Within a learned potential, on a structure that it relaxed and DFT didn't, MgTaN2 [P63/mmc] (partner: Cu(111), face: (1 0 0)) is found to have a MLIP work of adhesion W$_{ad}$ with Cu(111) (MLIP-relaxed structure, no DFT relaxation) of 1.10 J/m2.